Simulation summary

compound; symmetry; system; theory; remark; result
rhombohedral Y4MgAg2Au; R-3m; -; r2SCAN; -; "energy above hull (E_hull) 32 meV atom⁻¹; atomization energy per atom 3.84 eV atom⁻¹; density of states at the Fermi energy 0.72 per eV per atom; Sommerfeld constant without mass enhancement 13.60 mJ/(mol K²); calculated density 6.73 g/cm^3; formation energy with SOC -0.434 eV atom⁻¹"
rhombohedral Ca4Zn3Al; R-3m; -; r2SCAN; -; "energy above hull (E_hull) 44 meV atom⁻¹; atomization energy per atom 2.27 eV atom⁻¹; density of states at the Fermi energy 0.65 per eV per atom; Sommerfeld constant without mass enhancement 12.24 mJ/(mol K²); calculated density 3.21 g/cm^3"
cubic LiZr4S8; F-43m; -; r2SCAN; -; "energy above hull (E_hull) 0.0 meV atom⁻¹; atomization energy per atom 5.50 eV atom⁻¹; density of states at the Fermi energy 0.28 per eV per atom; Sommerfeld constant without mass enhancement 8.6 mJ/(mol K²); calculated density 3.55 g/cm^3"
cubic PdAgAuIn; F-43m; -; r2SCAN; -; "energy above hull (E_hull) 41 meV atom⁻¹; atomization energy per atom 3.48 eV atom⁻¹; density of states at the Fermi energy 0.31 per eV per atom; Sommerfeld constant without mass enhancement 2.88 mJ/(mol K²); calculated density 12.52 g/cm^3; formation energy with SOC -0.285 eV atom⁻¹"
β-MoGe2; I4/mmm; +0.8% uniaxial deformation along [110]; PBEsol+DMFT; -; electronic specific heat coefficient 1.218 mJ/(mol K²)
VPt7Ge2; I4/mmm; -; PBEsol+DMFT; -; electronic specific heat coefficient 26.56 mJ/(mol K²)
hexagonal Zr4InC2Te; P-6m2; -; r2SCAN; -; "energy above hull (E_hull) 29 meV atom⁻¹; atomization energy per atom 6.25 eV atom⁻¹; density of states at the Fermi energy 0.19 per eV per atom; Sommerfeld constant without mass enhancement 3.52 mJ/(mol K²); calculated density 7.15 g/cm^3; formation energy with SOC -0.919 eV atom⁻¹"
tetragonal PbZrO4; I41/a; -; a learned potential, harmonic, on a structure that the potential relaxed and DFT didn't; -; "ω_upper/ω_lower of the lowest phonon gap (MLIP, 1 if none) 1; vibrational zero-point energy calculated with a machine learning force field 65.0 meV atom⁻¹; vibrational entropy at 298 K from a machine-learning potential 126.0 J/(mol K)"
tetragonal NiRh3Ir12; P4/mmm; -; r2SCAN; -; "energy above hull (E_hull) 33 meV atom⁻¹; atomization energy per atom 6.64 eV atom⁻¹; density of states at the Fermi energy 0.95 per eV per atom; Sommerfeld constant without mass enhancement 35.8 mJ/(mol K²); calculated density 19.91 g/cm^3; formation energy with SOC -0.001 eV atom⁻¹"
Sr4Pd3Cu; Pmm2; -; r2SCAN; -; "energy above hull (E_hull) 6 meV atom⁻¹; atomization energy per atom 3.41 eV atom⁻¹; density of states at the Fermi energy 0.35 per eV per atom; Sommerfeld constant without mass enhancement 6.64 mJ/(mol K²); calculated density 5.54 g/cm^3"
triclinic FeGeF6; P-1; -; r2SCAN+U; -; "vib. entropy (50 K) 14.4 J/(mol K); vib. entropy (100 K) 48.0 J/(mol K); vib. entropy (200 K) 120.0 J/(mol K); vib. entropy (298 K) 179.2 J/(mol K); vib. entropy (600 K) 302.4 J/(mol K); vib. entropy (1000 K) 400.8 J/(mol K)"
a-Si-La-O-N (cation ratio Si:La = 72:28, N/(N+O) = 0.69); -; -; r2SCAN+rVV10; a learned potential made the glass; "phonon contribution to the entropy at 300 K 1.83 k_B per atom; zero-point energy 94.1 meV atom⁻¹"
monoclinic Ca3LaNi2; C2/m; -; r2SCAN+rVV10; -; "energy above hull (E_hull) 47 meV atom⁻¹; atomization energy per atom 3.54 eV atom⁻¹; density of states at the Fermi energy 0.82 per eV per atom; Sommerfeld constant without mass enhancement 11.64 mJ/(mol K²); calculated density 3.65 g/cm^3"
tetragonal Zr4RhZn3; P4/mmm; -; r2SCAN; -; "energy above hull (E_hull) 24 meV atom⁻¹; atomization energy per atom 4.51 eV atom⁻¹; density of states at the Fermi energy 0.47 per eV per atom; Sommerfeld constant without mass enhancement 8.88 mJ/(mol K²); calculated density 7.59 g/cm^3"
cubic Sn3Bi; Fm-3m; -; r2SCAN+rVV10; -; "energy above hull (E_hull) 197 meV atom⁻¹; atomization energy per atom 3.04 eV atom⁻¹; density of states at the Fermi energy 0.53 per eV per atom; Sommerfeld constant without mass enhancement 4.96 mJ/(mol K²); calculated density 8.47 g/cm^3; formation energy with SOC 0.202 eV atom⁻¹"
rhombohedral Ca2PdZn3; R-3m; -; r2SCAN; -; "energy above hull (E_hull) 36 meV atom⁻¹; atomization energy per atom 2.56 eV atom⁻¹; density of states at the Fermi energy 0.55 per eV per atom; Sommerfeld constant without mass enhancement 7.80 mJ/(mol K²); calculated density 5.54 g/cm^3"
YRh3C; Pm-3m; -; r2SCAN; -; "energy above hull (E_hull) 8 meV atom⁻¹; atomization energy per atom 6.16 eV atom⁻¹; density of states at the Fermi energy 0.09 per eV per atom; Sommerfeld constant without mass enhancement 1.10 mJ/(mol K²); calculated density 9.51 g/cm^3"
tetragonal W2Ni; I4/mcm; -; PBEsol+DMFT; -; electronic specific heat coefficient 8.589 mJ/(mol K²)
Au7Ga2 alloyed with Pd at 4 of 21 Au positions; -; -; r2SCAN; -; "volume change vs. the unreacted elements -3.92 %; formation energy -0.194 eV/atom; energy relative to competing phases 0.035 eV/atom"
trigonal VWIn; P3m1; keeping the VWAl lattice; PBEsol+DMFT; -; electronic specific heat coefficient 2.016 mJ/(mol K²)
orthorhombic La3WC3; Cmcm; -; r2SCAN; -; "energy above hull (E_hull) 18 meV atom⁻¹; atomization energy per atom 6.35 eV atom⁻¹; density of states at the Fermi energy 0.26 per eV per atom; Sommerfeld constant without mass enhancement 4.27 mJ/(mol K²); calculated density 7.48 g/cm^3; formation energy with SOC -0.255 eV atom⁻¹"
CuMoSe4; P-1; -; PBEsol+DMFT; -; electronic specific heat coefficient 6.714 mJ/(mol K²)
rhombohedral BiAlO3; -; -; r2SCAN; -; "heat capacity Cv at 50 K 17.5 J/(mol K); heat capacity Cv at 100 K 37.5 J/(mol K); heat capacity Cv at 200 K 74.0 J/(mol K); heat capacity Cv at 298 K 95.0 J/(mol K); heat capacity Cv at 600 K 115.5 J/(mol K); heat capacity Cv at 1000 K 121.5 J/(mol K)"
tetragonal Mg5Au4Al; P4/mmm; -; r2SCAN; -; "energy above hull (E_hull) 78 meV atom⁻¹; atomization energy per atom 3.06 eV atom⁻¹; density of states at the Fermi energy 0.30 per eV per atom; Sommerfeld constant without mass enhancement 7.1 mJ/(mol K²); calculated density 8.76 g/cm^3; formation energy with SOC -0.486 eV atom⁻¹"